Simulation summary

CuF2Se6 (space group P-1) was studied in r²SCAN+rVV10 shifted to the HSE06 gap, where its calculated optical absorption onset relative to E_g equals 0.15 eV, its energy at which direct absorption first reaches 10 per micrometre equals 1.92 eV, its direct optical absorption coefficient α at λ = 589 nm equals 11 per μm and its η_max of an ideal 0.5 μm thick solar cell (direct transitions only) equals 25.1 %. Ag2Sb3S6 (space group C2/m) was studied in r²SCAN, where its average QTAIM atomic volume of Ag equals 18.2 Å³, its average QTAIM atomic volume of Sb equals 19.5 Å³ and its average QTAIM atomic volume of S equals 25.4 Å³.